Simulation summary

Formula  Symmetry  Theory  Anisotropic Eliashberg Tc with the r2SCAN functional (incl. SOC correction, if any) [K]
SrGa3Ge  I4mm  anisotropic Eliashberg theory in r2SCAN  0.7